Calculated properties

When LaSc2In3 (P4/mmm) is calculated with PET-OMat-S (machine-learned potential), the unit cell volume is 151.4 Å³, the number of atoms in the cell is 6 and the volume per atom is 25.23 Å³.
When X2-Sc2SiO5 (#15) is calculated with DFT-r2SCAN, the volume of the conventional unit cell (64 atoms) is 750.1 Å³.
When BaMn2O3 (#43) is calculated with DFT-r2SCAN, the unit-cell volume (Z = 8) is 736.8 Å³ and the volume per atom is 15.35 Å³.
When MoPt (Pmma) is calculated with MS0, the cell volume is 59.25 Å³, the number of formula units Z is 2 and the volume per atom is 14.81 Å³.
We ran PET-OMAD-S (machine-learned potential) on LaAg (#221) and found that its volume of the conventional unit cell is 53.40 Å³ and its number of formula units Z is 1.
When Ca2La2CuTi3O12 (#123) is calculated with DFT-r2SCAN, the unit cell volume is 246.4 Å³ and the number of formula units Z is 1.
When Bi2In2Sb2Te9 (#12) is calculated with SCAN+rVV10, the volume of the unit cell is 980.5 Å³ and the number of atoms in the cell is 30.
We ran PET-MAD-S 1.6+D3(BJ) (machine-learned potential) on orthorhombic KCN (#59) and found that its cell volume is 133.7 Å³, its number of formula units Z is 2 and its volume per atom is 22.29 Å³.
We ran DFT-r2SCAN on Lu3ScO6 (#148) and found that its volume of the conventional unit cell (hexagonal axes, 60 atoms) is 802.2 Å³.
We ran DFT-PBEsol on Ir2Co8NiPt (C2) and found that its cell volume V is 277.1 Å³ and its number of formula units Z is 2.
When Fe2Sb3 (R-3c) is calculated with DFT-r2SCAN (remark: doubtful), the cell volume V (hexagonal axes, Z = 6) is 627.2 Å³.
We ran optB88-vdW on Pb3Zn2Se5 (#160) and found that its unit cell volume (hexagonal axes) is 872.4 Å³ and its number of formula units Z is 3.
When HfVO4 (P-4m2) is calculated with PET-OMat-S (machine-learned potential), the conventional cell volume (6 atoms) is 62.94 Å³.
When AgTaO3 (Pm-3m) is calculated with DFT-PBE, the volume of the conventional unit cell is 63.74 Å³, the number of formula units Z is 1 and the volume per atom is 12.75 Å³.
When YF3 (#194) is calculated with MACE-MPA-0 (machine-learned potential), the volume of the conventional unit cell is 96.42 Å³, the number of formula units Z is 2 and the volume per atom is 12.05 Å³.
We ran SevenNet-l3i5 (machine-learned potential) on Ta2WNi (#123) and found that its unit cell volume is 64.12 Å³ and its number of formula units Z is 1.
We ran SCAN on KSrHfNbO6 (F-43m) and found that its unit cell volume (40 atoms) is 529.1 Å³.
We ran DFT-HSE06 on Lu4O (#221) and found that its volume of the unit cell (5 atoms) is 113.9 Å³ and its volume per atom is 22.77 Å³.
When ordered Si0.5Ge0.5O2 (#9) is calculated with PET-OMat-S (machine-learned potential), the volume of the conventional unit cell (24 atoms) is 388.5 Å³.
When PtTl3 (#182) is calculated with DFT-r2SCAN, the volume of the unit cell is 226.4 Å³ and the number of formula units Z is 2.
We ran DFT-r2SCAN on Zr2CS (#160) and found that its unit cell volume (hexagonal axes, Z = 3) is 185.9 Å³.
We ran EAM (force field) on Ta6Cu3Pd (#38) and found that its volume of the conventional unit cell (Z = 2) is 324.8 Å³.
When Au5SnAs2 (#71) is calculated with DFT-HSE06, the cell volume (Z = 2) is 318.6 Å³.
We ran r2SCAN+rVV10 on α-ZrNI and found that its unit cell volume (6 atoms) is 145.6 Å³.
When NbN (#109) is calculated with DFT-PBEsol, the volume of the unit cell is 85.22 Å³, the number of atoms in the cell is 8 and the volume per atom is 10.65 Å³.
We ran DFT-r2SCAN on CaY2BeO5 (#33) and found that its conventional cell volume is 401.4 Å³, its number of atoms in the cell is 36 and its volume per atom is 11.15 Å³.
We ran DFT-HSE06 on Cs2O (#166) and found that its unit cell volume (hexagonal axes, 9 atoms) is 335.1 Å³.
When AgCuSb2Te2S2 (#6) is calculated with vdW-DF3-opt2, the unit cell volume (Z = 1) is 200.2 Å³ and the volume per atom is 25.02 Å³.
When BaNiCu2 (#160) is calculated with PET-OMat-S (machine-learned potential), the unit cell volume (hexagonal axes) is 252.4 Å³, the number of atoms in the cell is 12 and the volume per atom is 21.03 Å³.
We ran PBEsol+U on Ti6C (#65) and found that its unit-cell volume is 223.2 Å³ and its number of atoms in the cell is 14.
We ran DFT-PBEsol on Sc2V2O7 (#12) and found that its unit cell volume is 276.3 Å³ and its number of formula units Z is 2.
When Ti6GaSn (Pmm2) is calculated with DFT-PBEsol, the volume of the unit cell (8 atoms) is 132.8 Å³.